Ba4Mg2MnMo2O18Sr2Ti in Immm by r2SCAN+U => site magnetic moment (max.) 2.59 Bohr magnetons, μ_0M_s 0.00 T, energy of the lowest non-ferromagnetic order relative to the ferromagnetic state -3 meV per magnetic atom